Computed values

LaMg₈Sb₆ (R3̄) | r2SCAN+rVV10 | worst-axis resistivity scaling figure of merit ρ_0 × λ: 584 ×10⁻¹⁶ Ω m²
HfFeAs (Pnma) | DFT (r2SCAN) | worst-axis resistivity scaling figure of merit ρ_0 × λ: 36.1 ×10⁻¹⁶ Ω m²
Mg2Au3Al2 (C2/m) | DFT (r2SCAN) | worst-axis resistivity scaling figure of merit ρ_0 × λ: 11.5 ×10⁻¹⁶ Ω m²
Hf₂Rh₄Pt₂B (I4/mmm) | DFT (r2SCAN) | worst-axis resistivity scaling figure of merit ρ_0 × λ: 19.4 ×10⁻¹⁶ Ω m²
Pr₂Co₁₄Al₃ (R3̄m) | DFT (r2SCAN) | worst-axis resistivity scaling figure of merit ρ_0 × λ: 20.1 ×10⁻¹⁶ Ω m² | degree of spin polarization of the current: 69 %
Ti₃Ir (Immm) | DFT (r2SCAN) | worst-axis resistivity scaling figure of merit ρ_0 × λ: 19.7 ×10⁻¹⁶ Ω m²
SrRh2B2N (I4/mmm) | DFT (r2SCAN) | worst-axis resistivity scaling figure of merit ρ_0 × λ: 67.8 ×10⁻¹⁶ Ω m²
YNb₂Ir₂ (I4/mmm) | DFT (r2SCAN) | worst-axis resistivity scaling figure of merit ρ_0 × λ: 16.0 ×10⁻¹⁶ Ω m²
Ca₃Mg₂In₉ (Immm) | DFT (r2SCAN) | worst-axis resistivity scaling figure of merit ρ_0 × λ: 20.9 ×10⁻¹⁶ Ω m²
Ba₇In₄ (P6̄m2) | DFT (r2SCAN) | worst-axis resistivity scaling figure of merit ρ_0 × λ: 133 ×10⁻¹⁶ Ω m² | degree of spin polarization of the current: 32 %
MnAuAl (P4/mmm) | DFT (r2SCAN) | worst-axis resistivity scaling figure of merit ρ_0 × λ: 16.4 ×10⁻¹⁶ Ω m² | degree of spin polarization of the current: 41 %
Sc6CuAs2 (P-62m) | DFT (r2SCAN) | worst-axis resistivity scaling figure of merit ρ_0 × λ: 52.9 ×10⁻¹⁶ Ω m² | degree of spin polarization of the current: 43 %
Zr12ZnIn3 (P4/mmm) | DFT (r2SCAN) | worst-axis resistivity scaling figure of merit ρ_0 × λ: 16.0 ×10⁻¹⁶ Ω m²
Ti5In2Bi (I4/mmm) | DFT (r2SCAN) | worst-axis resistivity scaling figure of merit ρ_0 × λ: 42.6 ×10⁻¹⁶ Ω m²
SnGe₅Te₇ (Cmc2₁) | r2SCAN+rVV10 | worst-axis resistivity scaling figure of merit ρ_0 × λ: 77.4 ×10⁻¹⁶ Ω m²
Sc₄OsCd₃ (P4/mmm) | DFT (r2SCAN) | worst-axis resistivity scaling figure of merit ρ_0 × λ: 14.4 ×10⁻¹⁶ Ω m²